Calculated properties

compound	symmetry	method	result
RuCu<sub>7</sub>	Fm-3m	DFT-r2SCAN	volume of the conventional unit cell 378.5 Å³; number of formula units Z 4; volume per atom 11.83 Å³
TiNiSi<sub>2</sub>	P4/mmm	DFT-PBEsol	conventional cell volume (Z = 1) 49.72 Å³
simple cubic elemental bismuth	-	revPBE	unit cell volume 35.76 Å³; number of atoms in the cell 1; volume per atom 35.76 Å³
CoCuAl<sub>2</sub>	Cmme	DFT-PBEsol	unit cell volume 194.1 Å³; number of formula units Z 4; volume per atom 12.13 Å³
Y2PdZn	Amm2	DFT-r2SCAN	unit-cell volume (8 atoms) 183.4 Å³
Ti<sub>5</sub>AuIn<sub>4</sub>	P4/mmm	PET-MAD-S 1.6 (machine-learned potential)	unit-cell volume (10 atoms) 185.6 Å³
Bi<sub>4</sub>Se<sub>3</sub>	R-3m	r²SCAN+D3(BJ)	cell volume V (hexagonal axes, Z = 6) 1295 Å³
TaMoW<sub>2</sub>Se<sub>8</sub>	Pmm2	GFN1-xTB (tight binding)	volume of the conventional unit cell (Z = 1) 225.4 Å³